DFT results

We ran r²SCAN on InPd2Zr2Sb (#122) (at 600 kelvin) and found that its third- to second-order force ratio F_3/F_2 in percent at classical thermal displacements is 20, its four-phonon percentage of the total scattering rate of heat-carrying phonons is 9 and its percentage of lattice thermal conductivity from wave-like tunnelling is 6.
We ran r²SCAN on gallium monoxide (GaO) (#44) and found that its electron effective mass along b is 0.19 m0, its electron effective mass along the a axis is 0.34 m0 and its electron effective mass along [001] is 0.34 m0.